First-principles data

r2SCAN gives Cu4La3SrO10 in Pm an energy above hull (E_hull) of 6 meV per atom, a cohesive energy (E_coh) of 5.46 eV/atom, an electronic density of states at the Fermi level N(EF) of 0.10 per eV per atom, a band-structure Sommerfeld coefficient γ_band of 4.1 mJ/(mol K²) and a mass density of 6.86 g/cm3.
r²SCAN+rVV10 predicts that RhSr3 in Cmcm has an energy above hull (E_hull) of 11 meV per atom, a cohesive energy (E_coh) of 3.06 eV/atom, an electronic density of states at the Fermi level N(EF) of 0.63 per eV per atom, a band-structure Sommerfeld coefficient γ_band of 5.96 mJ/(mol K²) and a mass density of 4.15 g/cm3.
r2SCAN predicts that Ga9Ag2Sr3 in Immm has an energy above hull (E_hull) of 41 meV per atom, a cohesive energy (E_coh) of 3.03 eV/atom, an electronic density of states at the Fermi level N(EF) of 0.22 per eV per atom, a band-structure Sommerfeld coefficient γ_band of 7.3 mJ/(mol K²) and a mass density of 6.30 g/cm3.
r2SCAN predicts that PtBi2O4 in P4/ncc has an energy above hull (E_hull) of 27 meV per atom, a cohesive energy (E_coh) of 4.14 eV/atom, an electronic density of states at the Fermi level N(EF) of 0.15 per eV per atom, a band-structure Sommerfeld coefficient γ_band of 2.52 mJ/(mol K²), a mass density of 9.95 g/cm3 and a SOC-corrected formation energy of -0.941 eV/atom.
r2SCAN gives Ir6MnTi5 in Immm an energy above hull (E_hull) of 4 meV per atom, a cohesive energy (E_coh) of 6.68 eV/atom, an electronic density of states at the Fermi level N(EF) of 0.54 per eV per atom, a band-structure Sommerfeld coefficient γ_band of 15.4 mJ/(mol K²), a mass density of 13.58 g/cm3 and a SOC-corrected formation energy of -0.885 eV/atom.
r2SCAN predicts that ScY2 in C2/m has an energy above hull (E_hull) of 31 meV per atom, a cohesive energy (E_coh) of 4.06 eV/atom, an electronic density of states at the Fermi level N(EF) of 0.81 per eV per atom, a band-structure Sommerfeld coefficient γ_band of 5.76 mJ/(mol K²) and a mass density of 4.04 g/cm3.
r²SCAN+rVV10 predicts that PbTlCs2Br6 in P21/c has an energy above hull (E_hull) of 41 meV per atom, a cohesive energy (E_coh) of 2.95 eV/atom, an electronic density of states at the Fermi level N(EF) of 0.28 per eV per atom, a band-structure Sommerfeld coefficient γ_band of 6.7 mJ/(mol K²), a mass density of 5.00 g/cm3 and a SOC-corrected formation energy of -1.317 eV/atom.
r2SCAN gives Ni4Ti3P4 in Pm an energy above hull (E_hull) of 0.0 meV per atom, a cohesive energy (E_coh) of 5.22 eV/atom, an electronic density of states at the Fermi level N(EF) of 0.24 per eV per atom, a band-structure Sommerfeld coefficient γ_band of 6.2 mJ/(mol K²) and a mass density of 5.80 g/cm3.
r²SCAN+rVV10 predicts that Mg2Ca3Sb4 in C2/m has an energy above hull (E_hull) of 50 meV per atom, a cohesive energy (E_coh) of 3.31 eV/atom, an electronic density of states at the Fermi level N(EF) of 0.12 per eV per atom, a band-structure Sommerfeld coefficient γ_band of 2.61 mJ/(mol K²), a mass density of 4.22 g/cm3 and a SOC-corrected formation energy of -0.925 eV/atom.
r2SCAN gives Sc4BiTeSe2 in P2/m an energy above hull (E_hull) of 56 meV per atom, a cohesive energy (E_coh) of 4.64 eV/atom, an electronic density of states at the Fermi level N(EF) of 0.52 per eV per atom, a band-structure Sommerfeld coefficient γ_band of 9.76 mJ/(mol K²), a mass density of 6.05 g/cm3 and a SOC-corrected formation energy of -1.412 eV/atom.
r2SCAN gives Au2AgSb in P4/mmm an energy above hull (E_hull) of 131 meV per atom, a cohesive energy (E_coh) of 3.00 eV/atom, an electronic density of states at the Fermi level N(EF) of 0.37 per eV per atom, a band-structure Sommerfeld coefficient γ_band of 3.44 mJ/(mol K²), a mass density of 13.22 g/cm3 and a SOC-corrected formation energy of 0.071 eV/atom.
r2SCAN predicts that Fe4Au in I4/m has an energy above hull (E_hull) of 40 meV per atom, a cohesive energy (E_coh) of 4.38 eV/atom, an electronic density of states at the Fermi level N(EF) of 0.61 per eV per atom, a band-structure Sommerfeld coefficient γ_band of 7.20 mJ/(mol K²), a mass density of 10.66 g/cm3 and a SOC-corrected formation energy of 0.024 eV/atom.
r2SCAN gives Sn3Pd2RuMg3 in P-62m an energy above hull (E_hull) of 8 meV per atom, a cohesive energy (E_coh) of 3.70 eV/atom, an electronic density of states at the Fermi level N(EF) of 0.38 per eV per atom, a band-structure Sommerfeld coefficient γ_band of 8.19 mJ/(mol K²), a mass density of 7.39 g/cm3 and a SOC-corrected formation energy of -0.428 eV/atom.
r2SCAN predicts that Pd5SrSi3 in Cmcm has an energy above hull (E_hull) of 14 meV per atom, a cohesive energy (E_coh) of 4.77 eV/atom, an electronic density of states at the Fermi level N(EF) of 0.36 per eV per atom, a band-structure Sommerfeld coefficient γ_band of 7.65 mJ/(mol K²) and a mass density of 7.49 g/cm3.
r2SCAN predicts that CoBaSi2 in Pmmn has an energy above hull (E_hull) of 44 meV per atom, a cohesive energy (E_coh) of 4.49 eV/atom, an electronic density of states at the Fermi level N(EF) of 0.59 per eV per atom, a band-structure Sommerfeld coefficient γ_band of 5.56 mJ/(mol K²) and a mass density of 5.18 g/cm3.
r2SCAN gives Ru3Co3Y2B4 in P2/m an energy above hull (E_hull) of 36 meV per atom, a cohesive energy (E_coh) of 5.96 eV/atom, an electronic density of states at the Fermi level N(EF) of 0.45 per eV per atom, a band-structure Sommerfeld coefficient γ_band of 12.6 mJ/(mol K²) and a mass density of 8.08 g/cm3.